r²SCANh gives Ca2RhNbO6 [P21/c, no. 14] a unit cell volume of 232.4 Å³ and a number of formula units Z of 2.